Simulation summary

* tetragonal tin silicide (Sn$_{3}$Si) (I-42d): r2SCAN cell volume V (16 atoms) 394.6 Å³
* tetragonal indium gallium antimonide (InGa$_{2}$Sb$_{3}$) (I-4m2): r2SCAN unit-cell volume (12 atoms) 371.2 Å³, volume per atom 30.93 Å³
* tetragonal NbGeSb (P4/nmm): PBE cell volume V (6 atoms) 116.4 Å³, volume per atom 19.40 Å³
* InAl3AsSb3 (R3m): SevenNet-0 (machine-learned potential) unit cell volume (hexagonal axes) 722.3 Å³, number of formula units Z 3, volume per atom 30.10 Å³
* cubic MgYRh$_{4}$ intermetallic (F-43m): r2SCAN cell volume (24 atoms) 401.8 Å³
* trigonal gold indium tin silicide (Au$_{2}$InSn$_{2}$Si$_{3}$) (P-3m1): r2SCAN volume of the conventional unit cell 370.4 Å³, number of atoms in the cell 16
* Nb (Im-3m): PBEsol unit cell volume 34.97 Å³, number of atoms in the cell 2, volume per atom 17.48 Å³
* orthorhombic PbTaP$_{2}$Cl (Ima2): PET-OMAD-S (machine-learned potential) unit-cell volume (Z = 4) 449.7 Å³
* rhombohedral TaGe$_{2}$Sb (R3m): PBEsol unit-cell volume (hexagonal axes, 12 atoms) 242.0 Å³
* orthorhombic tin oxide (SnO) (Pmn2$_{1}$): LDA unit cell volume (4 atoms) 70.86 Å³, volume per atom 17.71 Å³
* tetragonal potassium gallium niobium sulfide (K$_{2}$GaNbS$_{4}$) (I-42m): r²SCAN+rVV10 unit-cell volume (Z = 2) 413.1 Å³
* cubic barium uranium nickel oxide (Ba$_{2}$UNiO$_{6}$) (Fm-3m): HISS conventional cell volume (Z = 4) 572.2 Å³